r²SCAN+U predicts that perovskite YCrO3 (600 K) has a lattice contribution to the thermal conductivity of 4.7 W m⁻¹ K⁻¹, an isotopically pure κ_ph of 4.7 W m⁻¹ K⁻¹, a lattice thermal conductivity of a polycrystal with 100 nm grains of 3.5 W m⁻¹ K⁻¹, a lattice thermal diffusivity of 1.3 mm²/s, an isochoric heat capacity per unit volume of 3.50 MJ/(m³ K) and a heat-capacity-weighted anharmonic phonon linewidth as a percentage of frequency of 3.1.
r²SCAN+rVV10 with HSE06 band edges predicts that a vacant magnesium site in SrMg2Sb2 (space group P-3m1, No. 164) (under the most favorable growth conditions for the defect) has an E_f(q = 0, E_F = E_VBM) of 2.43 eV, an E_f(q = -1, E_F = E_VBM) of 2.46 eV and an E_f(q = -2, E_F = E_VBM) of 2.60 eV.
r2SCAN gives argyrodite-type Ag7AsS6 a principal EFG component V_zz at the As site of 1.28 ×10²¹ V/m², an EFG asymmetry parameter η at the As site of 0.00, a magnitude of C_Q(As) of 9.65 MHz and a highest As NQR frequency of 4.83 MHz.
r²SCAN+rVV10 predicts that Zn2I3Br (space group Pmm2) has a first-neighbor distance r(Zn–Br) of 2.46 Å and a first-neighbor distance r(Zn–I) of 2.60 Å.